First-principles data

- Cs2Se3 (010) [Cmc2_1]/BeTe (100) [F-43m] interface: r2SCAN+rVV10 ideal work of separation 0.64 J m⁻², minimum distance across the interface d_min 2.11 Å, interface dipole -2.46 eV
- SrSiO3 (11-1) [C2/c]/NaYS2 (10-11) [R-3m] interface: r2SCAN+rVV10 ideal work of separation 0.71 J m⁻², minimum distance across the interface d_min 2.19 Å, interface dipole 0.20 eV
- TiSi2 (010) [Cmcm]/BiCuS2 (100) [Pnma] interface: r2SCAN+rVV10 (remark: this method failed a lab check: work of separation) ideal work of separation 2.13 J m⁻²
- HfO2 (100) [Pca2_1]/C (100) [Fd-3m] interface: r2SCAN+rVV10 ideal work of separation 2.96 J m⁻², minimum distance across the interface d_min 1.42 Å, interface dipole -1.36 eV
- NaF (100) [Fm-3m]/LaBr3 (11-20) [P6_3/m] interface: r2SCAN+rVV10 ideal work of separation 0.120 J m⁻², minimum distance across the interface d_min 3.07 Å, interface dipole 0.0734 eV
- Mo3Ge (110) [Pm-3n]/Au (110) [Fm-3m] interface: r2SCAN+rVV10 ideal work of separation 4.19 J m⁻², minimum distance across the interface d_min 2.66 Å, work function difference (Mo3Ge minus Au) -1.09 eV
- P42/nmc ZrO2(001) on I-43m Li3NbO4(100): r2SCAN+rVV10 ideal work of separation 1.03 J m⁻², minimum distance across the interface d_min 1.88 Å, interface dipole 1.92 eV
- Cc BiScO3(010) on Pm-3m BaSnO3(110): r2SCAN+rVV10 ideal work of separation 2.81 J m⁻², minimum distance across the interface d_min 2.02 Å